Within dielectric-dependent PBE0, the amorphous Al0.9Ta0.1O1.6–GaN interface (remark: a learned potential made the glass) is found to have a computed gate dielectric bandgap of 7.16 eV.
Within dielectric-dependent PBE0, the amorphous Ga0.7Ti0.3O1.65–InGaAs2 interface (remark: a learned potential made the glass; this method failed its lab check) is found to have a computed gate dielectric bandgap of 5.224 eV.
the amorphous Nb0.8Ti0.2O2.4–monolayer WS2 interface was studied in dielectric-dependent PBE0 (remark: a learned potential made the glass; this method failed its lab check), where its computed gate dielectric bandgap equals 5.295 eV.
the amorphous Hf2Y2O7–Ga2AsSb interface was studied in dielectric-dependent PBE0 (remark: a learned potential made the glass; this method failed its lab check), where its computed gate dielectric bandgap equals 6.184 eV.
Within dielectric-dependent PBE0, the amorphous Hf0.7Nb0.3O1.56N0.39–SiGe3 interface (remark: a learned potential made the glass; this method failed its lab check) is found to have a computed gate dielectric bandgap of 4.107 eV.
the amorphous Al2Hf2O7–monolayer WS2 interface was studied in dielectric-dependent PBE0 (remark: a learned potential made the glass; this method failed its lab check), where its computed gate dielectric bandgap equals 6.642 eV.